Calculated properties

Formula  Symmetry  Case  Theory  Remark  Result
α-La2WO6  -  Ni replacing W (Ni_W), site 4b, x/a = 0.17, y/b = 0.73, z/c = 0.99  r2SCAN with HSE06 band edges  further charges may be stable  number of unpaired electrons (q = +2) 0.00; number of unpaired electrons (q = +1) 3; number of unpaired electrons (q = 0) 0.00; number of unpaired electrons (q = -2) 0.00; number of unpaired electrons (q = -3) 1; number of unpaired electrons (q = -4) 2
tetradymite-type Bi2TeSe2  -  Ni replacing Bi (Ni_Bi)  r2SCAN+rVV10 with HSE06 band edges  further charges may be stable  number of unpaired electrons (q = +1) 0.00; number of unpaired electrons (q = -1) 2; number of unpaired electrons (q = -3) 0.00
β-silicon carbide  -  N at an interstitial site (N_i)  r2SCAN with HSE06 band edges  -  number of unpaired electrons (q = +2) 1; number of unpaired electrons (q = 0) 1; number of unpaired electrons (q = -1) 0.00
InGa3N4  P3m1  C on N's site, site 1b at 1/3 2/3 0.44  r2SCAN with HSE06 band edges  further charges may be stable  number of unpaired electrons (q = 0) 1; number of unpaired electrons (q = -1) 0.00